Simulation summary

crystal	space group	theory	unscreened plasma energy of free electrons [eV]	least unscreened plasma energy over polarisations [eV]	lowest plasmon [eV]	sunlight absorbed by an opaque piece [%]	daylight through a 10 nm film [%]	width of hyperbolic range [eV]
PPdSr	I41md	r2SCAN	3.87	3.51	13.84	54	42	0.00